trigonal LaPt₂PdSi₂ in P3̄m1, trigonal | HISS | calculated band gap 0.00 eV
orthorhombic ScTiCu in Cmmm, orthorhombic | optB88-vdW | calculated band gap 0.00 eV
monoclinic NbWMoTe₆ in Cm, monoclinic | r²SCAN+rVV10 | calculated band gap 0.00 eV
monoclinic BaSrLaTaO₆ in Cm, monoclinic | PBEsol | calculated band gap 3.69 eV
monoclinic Rb₂Ca₂Si₃O₉ in Pc, monoclinic | HSE06 | calculated band gap 5.86 eV
monoclinic La₄MoSbSe₂ in P2/m, monoclinic | HISS | calculated band gap 0.00 eV
monoclinic Rb₂Zn₂OSe₂ in C2/m, monoclinic | DD-r²SCANH | calculated band gap 3.92 eV
C13H16N2S in P-1 | r²SCAN+rVV10 | calculated band gap 3.44 eV
monoclinic Sc₃InO in Cm, monoclinic | r2SCAN | calculated band gap 0.00 eV
cubic Rb₂KWF₆ in Fm3̄m, cubic | HSE06 | calculated band gap 2.57 eV
orthorhombic AlNbMoO₇ in Pnma, orthorhombic | r²SCAN+rVV10 | calculated band gap 3.87 eV
rhombohedral Cd₃HgTe₄ in R3m, rhombohedral | HSE12 | calculated band gap 1.19 eV [lab value: Cd0.75Hg0.25Te (alloy, F-43m): optical gap 1.15 eV (film, electrodeposited as x = 0.72, annealed at 300 C with Hg loss, optical absorption)]
tetragonal V₄GaPb in P4/mmm, tetragonal | HSE06 | calculated band gap 0.00 eV
trigonal Cd₄Mg₂Se₅Te in P3m1, trigonal, at a pressure of 0.5 GPa | r²SCAN0 | calculated band gap 1.99 eV
hexagonal TaNb₃C₂N₂ in P6̄m2, hexagonal | r²SCAN+SOC | calculated band gap 0.00 eV
orthorhombic SrNa₂SiTe₄ in I222, orthorhombic, lattice fixed to that of SrAg₂SiTe₄ | HSE06 | calculated band gap 1.61 eV